When Pr3Al4Si6 (P-3m1) is calculated with r2SCAN, the highest phonon frequency is 386 cm-1, the mean phonon frequency is 230 cm-1, the Debye temperature of the mean phonon frequency is 441 K, the widest phonon gap is 0 cm-1, the zero point energy is 42.8 meV/atom and the isochoric specific heat at 298 K is 0.412 J/(g K).
When monoclinic NiCr2Se4 (C2/m) is calculated with r2SCAN (remark: may be too low, without LO-TO splitting), the highest phonon frequency is 295 cm-1.
When VCr2Ga (Ama2) is calculated with r2SCAN, the highest phonon frequency is 278 cm-1, the mean phonon frequency is 198 cm-1, the Debye temperature of the mean phonon frequency is 379 K, the widest phonon gap is 0 cm-1, the zero point energy is 36.7 meV/atom and the isochoric specific heat at 298 K is 0.410 J/(g K).
When Zn2MoO4(SeO3) (P21) is calculated with r2SCAN, the highest phonon frequency is 962 cm-1, the highest longitudinal phonon frequency at gamma is 962 cm-1, the mean phonon frequency is 359 cm-1, the Debye temperature of the mean phonon frequency is 688 K, the widest phonon gap is 108 cm-1 and the zero point energy is 66.7 meV/atom.
When monoclinic Lu2Si2O7 (lutetium disilicate) (C2/m) is calculated with r2SCAN, the highest phonon frequency is 1172 cm-1, the highest longitudinal phonon frequency at gamma is 1172 cm-1, the mean phonon frequency is 449 cm-1, the Debye temperature of the mean phonon frequency is 862 K, the widest phonon gap is 155 cm-1 and the zero point energy is 83.5 meV/atom.
When K2NaAlO3 (Cmme) is calculated with r2SCAN, the highest phonon frequency is 837 cm-1, the highest longitudinal phonon frequency at gamma is 837 cm-1, the mean phonon frequency is 308 cm-1, the Debye temperature of the mean phonon frequency is 591 K, the widest phonon gap is 121 cm-1 and the zero point energy is 57.3 meV/atom.
We ran r2SCAN on orthorhombic CrB4 (chromium tetraboride) (Pnnm) and found that its highest phonon frequency is 951 cm-1, its mean phonon frequency is 584 cm-1, its Debye temperature of the mean phonon frequency is 1119 K, its widest phonon gap is 73 cm-1, its zero point energy is 108.5 meV/atom and its isochoric specific heat at 298 K is 0.717 J/(g K).
When monoclinic CuZnF4 (C2/c) is calculated with r2SCAN, the highest phonon frequency is 571 cm-1, the highest longitudinal phonon frequency at gamma is 568 cm-1, the mean phonon frequency is 266 cm-1, the Debye temperature of the mean phonon frequency is 511 K, the widest phonon gap is 0 cm-1 and the zero point energy is 49.5 meV/atom.
When ZnMnCr2O6 (R3) is calculated with r2SCAN+U, the highest phonon frequency is 677 cm-1, the mean phonon frequency is 404 cm-1, the Debye temperature of the mean phonon frequency is 775 K, the widest phonon gap is 19 cm-1, the zero point energy is 75.1 meV/atom and the isochoric specific heat at 298 K is 0.563 J/(g K).
When triclinic Mn3(P2O7)2 (P-1) is calculated with r2SCAN+U (remark: has imaginary modes; may be too low, without LO-TO splitting), the highest phonon frequency is 1206 cm-1.
When Ba7Bi(BO3)6 (R-3) is calculated with r2SCAN (remark: may be too low, without LO-TO splitting), the highest phonon frequency is 1327 cm-1.
When TlCoPaS3 (Cmcm) is calculated with r2SCAN (remark: may be too low, without LO-TO splitting), the highest phonon frequency is 319 cm-1.
We ran r2SCAN+rVV10 on Ca3AsBr3 (Pm-3m) and found that its highest phonon frequency is 262 cm-1, its highest longitudinal phonon frequency at gamma is 259 cm-1, its mean phonon frequency is 133 cm-1, its Debye temperature of the mean phonon frequency is 256 K, its widest phonon gap is 0 cm-1 and its zero point energy is 24.8 meV/atom.
When CuNiF5 (P-1) is calculated with r2SCAN+U (remark: has imaginary modes; may be too low, without LO-TO splitting), the highest phonon frequency is 671 cm-1.
When monoclinic BaGdF5 (barium gadolinium fluoride) (C2/c) is calculated with r2SCAN, the highest phonon frequency is 475 cm-1, the highest longitudinal phonon frequency at gamma is 473 cm-1, the mean phonon frequency is 220 cm-1, the Debye temperature of the mean phonon frequency is 422 K, the widest phonon gap is 0 cm-1 and the zero point energy is 41.0 meV/atom.
When rhombohedral Ba3W2O9 (R-3c) is calculated with r2SCAN, the highest phonon frequency is 866 cm-1, the mean phonon frequency is 321 cm-1, the Debye temperature of the mean phonon frequency is 616 K, the widest phonon gap is 111 cm-1, the zero point energy is 59.7 meV/atom and the isochoric specific heat at 298 K is 0.298 J/(g K).
When brownmillerite-type C2A is calculated with r2SCAN, the highest phonon frequency is 901 cm-1, the highest longitudinal phonon frequency at gamma is 901 cm-1, the mean phonon frequency is 404 cm-1, the Debye temperature of the mean phonon frequency is 774 K, the widest phonon gap is 0 cm-1 and the zero point energy is 75.0 meV/atom.